r2SCAN with HSE06 band edges run on CdZn4O5 [I-4m2, No. 119], missing Cd atom (remark: further charges may be stable) finished: spectral width of the emission at T = 300 K (e⁻ capture, initial q = -1) = 0.35 eV
r2SCAN+rVV10 run on La6Ru2PdBr3 [C2/m, No. 12] finished: heat of formation = -1.12 eV per atom
DFT-r2SCAN run on IrCuGe2 [Pnnm, No. 58] finished: bulk modulus B_0 = 161 GPa
r2SCAN+rVV10 run on C4P2F12 [P-1, No. 2] finished: volume per atom = 12.9 Å3/atom
HISS run on InGa3P3As [R3m, No. 160] finished: volume per atom = 21.8 Å3/atom
DFT-r2SCAN run on YAl2B28 [P1, No. 1] finished: electron effective mass m_n* (density of states) = 1.4 m0, N_C (300 K) = 4e+19 cm⁻³, energy separation between the two lowest conduction bands = 0.54 eV, hole mass = 1.8 m0, m_dh* = 3.0 m0, effective DOS N_v (T = 300 K) = 1.3e+20 cm⁻³
r2SCAN with HSE06 band edges run on orthorhombic LaInO3 [Pnma, No. 62], missing La atom (remark: further charges may be stable) finished: spectral width of the emission at T = 300 K (e⁻ capture, initial q = -2) = 0.58 eV
PBEsol+DMFT at 600 K with a fixed double counting run on Co2CrGa [Fm-3m, No. 225], double counting: fixed, kelvin: 600 finished: magnetic-ion character at the poorer band edge in DMFT, set to 0 if gapless or if a wide band determines the gap = 0.00 %